[DFT-r2SCAN] AgSe2 in No. 205: DOS(EF) = 0.50 per eV per atom
[DFT-r2SCAN] Sc6Ge2Te3Se in C2/m: incompressibility = 74 GPa